compound, symmetry, theory, result
TiHfCN, R3m, PBE, unit cell volume (hexagonal axes) 132.9 Å³; number of formula units Z 3
Al4Ru5, I4/mmm, PET-OMat-S (machine-learned potential), unit cell volume (18 atoms) 263.4 Å³; volume per atom 14.63 Å³